Computed values

compound & space group & functional & volume per atom [Å³/atom] \\
\hline
Ca3SiSe5 & Pnma & r2SCAN & 26 \\